Simulation summary

CaCrTeO6 (P-31c)
functional: DFT (r2SCAN)
theoretical band gap: 0.9 eV

ordered In0.5Ga0.5Se (Imm2)
functional: HSE06+D3
theoretical band gap: 1.5 eV

Cs2Tl2Te2S (P-1)
functional: DFT-PBEsol
theoretical band gap: 0.0 eV

YAsS (Pnma)
functional: hybrid DFT (HSE06)
theoretical band gap: 0.0 eV

PaMo6S8 (R-3)
functional: hybrid DFT (HSE06)
theoretical band gap: 1.4 eV

AgAl3Sb2Te2 (P-4m2)
functional: DFT (r2SCAN)
theoretical band gap: 1.2 eV

Cu2MgSiS4 (Pmn21)
functional: r2SCANh
theoretical band gap: 3.0 eV
lab value: band gap 3.2 eV (orthorhombic)

Sc3Hf3TiN8 (R-3m)
functional: DFT (r2SCAN)
theoretical band gap: 0.0 eV